Simulation summary

At the r2SCAN+rVV10 level, monoclinic La6CSe3S2 (No. 12) (remark: metallic, and in good metals electrons carry most of the heat) shows a bulk modulus divided by modulus of rigidity of 1.83, a longitudinal wave speed cL of 4.79 km s⁻¹, a shear-wave speed cs of 2.70 km s⁻¹, a mean sound speed of 3.00 km s⁻¹, a T_Debye of 301 K and a minimum lattice thermal conductivity κ_min of 0.65 W m-1 K-1. According to r²SCAN, cubic Sr3Rh4Ge4 (No. 217) (remark: metallic, and in good metals electrons carry most of the heat) has a bulk modulus divided by modulus of rigidity of 2.32, a longitudinal wave speed cL of 4.78 km s⁻¹, a shear-wave speed cs of 2.50 km s⁻¹, a mean sound speed of 2.80 km s⁻¹, a T_Debye of 303 K and a minimum lattice thermal conductivity κ_min of 0.72 W m-1 K-1. According to r²SCAN, tetragonal Y2ZrAlN (No. 123) (remark: metallic, and in good metals electrons carry most of the heat) has a bulk modulus divided by modulus of rigidity of 1.47, a longitudinal wave speed cL of 6.35 km s⁻¹, a shear-wave speed cs of 3.79 km s⁻¹, a mean sound speed of 4.20 km s⁻¹, a T_Debye of 458 K and a minimum lattice thermal conductivity κ_min of 1.0 W m-1 K-1. At the r²SCAN level, PdAg5 (Cmmm) (remark: metallic, and in good metals electrons carry most of the heat) shows a bulk modulus divided by modulus of rigidity of 3.34, a longitudinal wave speed cL of 3.88 km s⁻¹, a shear-wave speed cs of 1.79 km s⁻¹, a mean sound speed of 2.02 km s⁻¹, a T_Debye of 235 K and a minimum lattice thermal conductivity κ_min of 0.63 W m-1 K-1. According to r2SCAN+rVV10, tetragonal Hg2SnSe4 (No. 82) has a bulk modulus divided by modulus of rigidity of 2.24, a longitudinal wave speed cL of 2.83 km s⁻¹, a shear-wave speed cs of 1.50 km s⁻¹, a mean sound speed of 1.67 km s⁻¹, a T_Debye of 164 K and a minimum lattice thermal conductivity κ_min of 0.35 W m-1 K-1. According to r2SCAN+U, monoclinic NiNb2O6 (No. 12) has a bulk modulus divided by modulus of rigidity of 2.08, a longitudinal wave speed cL of 7.41 km s⁻¹, a shear-wave speed cs of 4.01 km s⁻¹, a mean sound speed of 4.47 km s⁻¹, a T_Debye of 593 K and a minimum lattice thermal conductivity κ_min of 1.7 W m-1 K-1. At the r²SCAN level, monoclinic Zr6Ga3C2N (No. 12) (remark: metallic, and in good metals electrons carry most of the heat) shows a bulk modulus divided by modulus of rigidity of 1.59, a longitudinal wave speed cL of 6.21 km s⁻¹, a shear-wave speed cs of 3.63 km s⁻¹, a mean sound speed of 4.03 km s⁻¹, a T_Debye of 470 K and a minimum lattice thermal conductivity κ_min of 1.2 W m-1 K-1. According to r²SCAN, cubic YbGa (No. 221) (remark: metallic, and in good metals electrons carry most of the heat) has a bulk modulus divided by modulus of rigidity of 1.70, a longitudinal wave speed cL of 3.31 km s⁻¹, a shear-wave speed cs of 1.90 km s⁻¹, a mean sound speed of 2.11 km s⁻¹, a T_Debye of 222 K and a minimum lattice thermal conductivity κ_min of 0.49 W m-1 K-1. According to r²SCAN, Y2RuInC (P4/mmm) (remark: metallic, and in good metals electrons carry most of the heat) has a bulk modulus divided by modulus of rigidity of 1.95, a longitudinal wave speed cL of 5.29 km s⁻¹, a shear-wave speed cs of 2.92 km s⁻¹, a mean sound speed of 3.25 km s⁻¹, a T_Debye of 358 K and a minimum lattice thermal conductivity κ_min of 0.85 W m-1 K-1. At the r²SCAN level, tetragonal Y4AuZn3 (No. 123) (remark: metallic, and in good metals electrons carry most of the heat) shows a bulk modulus divided by modulus of rigidity of 1.88, a longitudinal wave speed cL of 4.21 km s⁻¹, a shear-wave speed cs of 2.35 km s⁻¹, a mean sound speed of 2.62 km s⁻¹, a T_Debye of 275 K and a minimum lattice thermal conductivity κ_min of 0.62 W m-1 K-1. At the r²SCAN level, pyrochlore Ca2Sb2O7 shows a bulk modulus divided by modulus of rigidity of 1.56, a longitudinal wave speed cL of 7.61 km s⁻¹, a shear-wave speed cs of 4.47 km s⁻¹, a mean sound speed of 4.96 km s⁻¹, a T_Debye of 635 K and a minimum lattice thermal conductivity κ_min of 1.7 W m-1 K-1. According to r²SCAN, monoclinic ScRuAl2 (No. 11) (remark: metallic, and in good metals electrons carry most of the heat) has a bulk modulus divided by modulus of rigidity of 2.36, a longitudinal wave speed cL of 6.13 km s⁻¹, a shear-wave speed cs of 3.19 km s⁻¹, a mean sound speed of 3.57 km s⁻¹, a T_Debye of 416 K and a minimum lattice thermal conductivity κ_min of 1.1 W m-1 K-1. At the r2SCAN+rVV10 level, hexagonal Y6MoSb2 (No. 189) (remark: metallic, and in good metals electrons carry most of the heat) shows a bulk modulus divided by modulus of rigidity of 1.61, a longitudinal wave speed cL of 4.42 km s⁻¹, a shear-wave speed cs of 2.58 km s⁻¹, a mean sound speed of 2.86 km s⁻¹, a T_Debye of 281 K and a minimum lattice thermal conductivity κ_min of 0.58 W m-1 K-1. At the r²SCAN level, SrMg8Ir4 (I4/mmm) (remark: metallic, and in good metals electrons carry most of the heat) shows a bulk modulus divided by modulus of rigidity of 3.16, a longitudinal wave speed cL of 4.26 km s⁻¹, a shear-wave speed cs of 2.01 km s⁻¹, a mean sound speed of 2.26 km s⁻¹, a T_Debye of 254 K and a minimum lattice thermal conductivity κ_min of 0.65 W m-1 K-1. According to r²SCAN, tetragonal Ca2MnIr3Ge4 (No. 115) (remark: metallic, and in good metals electrons carry most of the heat) has a bulk modulus divided by modulus of rigidity of 3.45, a longitudinal wave speed cL of 4.32 km s⁻¹, a shear-wave speed cs of 1.97 km s⁻¹, a mean sound speed of 2.23 km s⁻¹, a T_Debye of 252 K and a minimum lattice thermal conductivity κ_min of 0.67 W m-1 K-1. At the r²SCAN level, K2PtC2 (P-3m1) shows a bulk modulus divided by modulus of rigidity of 2.20, a longitudinal wave speed cL of 4.09 km s⁻¹, a shear-wave speed cs of 2.18 km s⁻¹, a mean sound speed of 2.43 km s⁻¹, a T_Debye of 252 K and a minimum lattice thermal conductivity κ_min of 0.57 W m-1 K-1. According to r2SCAN+rVV10, monoclinic Ba2Al2Sb3 (No. 12) (remark: metallic, and in good metals electrons carry most of the heat) has a bulk modulus divided by modulus of rigidity of 2.45, a longitudinal wave speed cL of 3.33 km s⁻¹, a shear-wave speed cs of 1.71 km s⁻¹, a mean sound speed of 1.92 km s⁻¹, a T_Debye of 178 K and a minimum lattice thermal conductivity κ_min of 0.36 W m-1 K-1. At the r²SCAN level, orthorhombic ScNi5Al7 (No. 44) (remark: metallic, and in good metals electrons carry most of the heat) shows a bulk modulus divided by modulus of rigidity of 1.58, a longitudinal wave speed cL of 7.31 km s⁻¹, a shear-wave speed cs of 4.28 km s⁻¹, a mean sound speed of 4.75 km s⁻¹, a T_Debye of 596 K and a minimum lattice thermal conductivity κ_min of 1.6 W m-1 K-1. At the r²SCAN level, BaYZn2Ge2 (P63/mmc) (remark: metallic, and in good metals electrons carry most of the heat) shows a bulk modulus divided by modulus of rigidity of 1.38, a longitudinal wave speed cL of 4.57 km s⁻¹, a shear-wave speed cs of 2.78 km s⁻¹, a mean sound speed of 3.07 km s⁻¹, a T_Debye of 318 K and a minimum lattice thermal conductivity κ_min of 0.68 W m-1 K-1. According to r²SCAN, orthorhombic PdAu2Al2 (No. 36) (remark: metallic, and in good metals electrons carry most of the heat) has a bulk modulus divided by modulus of rigidity of 4.04, a longitudinal wave speed cL of 3.97 km s⁻¹, a shear-wave speed cs of 1.71 km s⁻¹, a mean sound speed of 1.94 km s⁻¹, a T_Debye of 229 K and a minimum lattice thermal conductivity κ_min of 0.65 W m-1 K-1. According to r2SCAN+rVV10, CuCdCl4·4H2O (P-1) has a bulk modulus divided by modulus of rigidity of 2.38, a longitudinal wave speed cL of 3.89 km s⁻¹, a shear-wave speed cs of 2.02 km s⁻¹, a mean sound speed of 2.26 km s⁻¹, a T_Debye of 292 K and a minimum lattice thermal conductivity κ_min of 0.83 W m-1 K-1. According to r2SCAN+rVV10, BaSe2S (P-421m) has a bulk modulus divided by modulus of rigidity of 1.69, a longitudinal wave speed cL of 3.64 km s⁻¹, a shear-wave speed cs of 2.09 km s⁻¹, a mean sound speed of 2.32 km s⁻¹, a T_Debye of 229 K and a minimum lattice thermal conductivity κ_min of 0.48 W m-1 K-1. At the r²SCAN level, tetragonal BaIr4Si4 (No. 87) (remark: metallic, and in good metals electrons carry most of the heat) shows a bulk modulus divided by modulus of rigidity of 2.73, a longitudinal wave speed cL of 4.86 km s⁻¹, a shear-wave speed cs of 2.41 km s⁻¹, a mean sound speed of 2.71 km s⁻¹, a T_Debye of 310 K and a minimum lattice thermal conductivity κ_min of 0.80 W m-1 K-1. According to r²SCAN, monoclinic PdCu2 (No. 12) (remark: metallic, and in good metals electrons carry most of the heat) has a bulk modulus divided by modulus of rigidity of 3.45, a longitudinal wave speed cL of 4.81 km s⁻¹, a shear-wave speed cs of 2.20 km s⁻¹, a mean sound speed of 2.48 km s⁻¹, a T_Debye of 316 K and a minimum lattice thermal conductivity κ_min of 0.94 W m-1 K-1.